{"formula": "FrH5I2O6F4", "sg": "P21/c", "xc": "r2SCAN meta-GGA", "average Bader volume per Fr atom [Å^3]": 39.8, "average Bader volume per H atom [Å^3]": 1.5, "average Bader volume per I atom [Å^3]": 15.5, "average Bader volume per O atom [Å^3]": 17.9, "average Bader volume per F atom [Å^3]": 16.8}
{"formula": "RbNaPuCl6", "sg": "P-31c", "xc": "r²SCAN+U", "Vzz(Rb) [×10²¹ V/m²]": -1.04, "electric field gradient asymmetry η at the rubidium nucleus": 0.26, "magnitude of the Rb quadrupole coupling constant [MHz]": 3.36, "highest Rb NQR frequency [MHz]": 1.70, "Vzz(Na) [×10²¹ V/m²]": 0.177, "electric field gradient asymmetry η at the sodium nucleus": 0.50}